{"compound": "Sc7O6N3", "space_group": "P-31m", "method": "DFT (r2SCAN)", "magnetic moment [μB per formula unit]": 0.00}
{"compound": "K2TaWO6", "space_group": "Fm-3m", "method": "r2SCAN+U", "magnetic moment [μB per formula unit]": 0.00}
{"compound": "CoPtCu12", "space_group": "R-3", "method": "DFT-PBEsol", "remark": "not the ground state", "magnetic moment [μB per formula unit]": 1.13}
{"compound": "PbCd6O8", "space_group": "Fm-3m", "method": "DFT (r2SCAN)", "magnetic moment [μB per formula unit]": 0.00}
{"compound": "CuZnSn2O6", "space_group": "R3", "method": "DFT (r2SCAN)", "remark": "another spin order may be lower", "magnetic moment [μB per formula unit]": 1.0}
{"compound": "K2OsCl5Br", "space_group": "I4mm", "method": "DFT-PBEsol", "remark": "another spin order may be lower", "magnetic moment [μB per formula unit]": 2.00}
{"compound": "KFePt2O6", "space_group": "P-31m", "method": "r2SCAN+U", "remark": "the magnetic order is undecided", "magnetic moment [μB per formula unit]": 5.0}
{"compound": "Ga7Se10", "space_group": "R32", "method": "DFT (r2SCAN)", "magnetic moment [μB per formula unit]": 0.00}
{"compound": "Sr2VO3", "space_group": "P-3m1", "method": "DFT-PBEsol", "remark": "not the ground state", "magnetic moment [μB per formula unit]": 2.92}
{"compound": "BiNi2BP2O10", "space_group": "P21/m", "method": "r2SCAN+U", "magnetic moment [μB per formula unit]": 0.00}
{"compound": "Sc2Ti3B4N3", "space_group": "P-3m1", "method": "DFT-PBE", "magnetic moment [μB per formula unit]": 0.00}
{"compound": "Na6SrCaFe4(PO4)6", "space_group": "R-3", "method": "r2SCAN+U", "magnetic moment [μB per formula unit]": 0.00}
{"compound": "LaBi2FeO6", "space_group": "R3", "method": "DFT (r2SCAN)", "remark": "another spin order may be lower", "magnetic moment [μB per formula unit]": 4.99}
{"compound": "Ru2MnGe", "space_group": "P4/mmm", "method": "DFT (r2SCAN)", "remark": "the magnetic order is undecided", "magnetic moment [μB per formula unit]": 3.13}
{"compound": "Sr2GaNbO6", "space_group": "I4/m", "method": "DFT (r2SCAN)", "magnetic moment [μB per formula unit]": 0.00}
{"compound": "NaInSe2", "space_group": "R-3m", "method": "r2SCAN+rVV10", "magnetic moment [μB per formula unit]": 0.00}
{"compound": "LaW2Al4", "space_group": "I4/mmm", "method": "DFT (r2SCAN)", "magnetic moment [μB per formula unit]": 0.00}
{"compound": "NbHS2", "space_group": "P63/mmc", "method": "DFT-PBE", "magnetic moment [μB per formula unit]": 0.00}
{"compound": "CeNi4Al", "space_group": "Cmmm", "method": "DFT (r2SCAN)", "remark": "the magnetic order is undecided", "magnetic moment [μB per formula unit]": 0.35}
{"compound": "Sc2SiS", "space_group": "Cmcm", "method": "r2SCAN+rVV10", "magnetic moment [μB per formula unit]": 0.00}
{"compound": "K2PuSbS4", "space_group": "P2/m", "method": "r2SCAN+rVV10", "magnetic moment [μB per formula unit]": 0.00}
{"compound": "CeNiCu", "space_group": "Pnma", "method": "DFT-PBEsol", "magnetic moment [μB per formula unit]": 0.00}
{"compound": "Ba2CuSbTe", "space_group": "P63/mmc", "method": "DFT (r2SCAN)", "magnetic moment [μB per formula unit]": 0.00}
{"compound": "O'3-NaMnO2", "method": "hybrid DFT (HSE06)", "magnetic moment [μB per formula unit]": 0.00}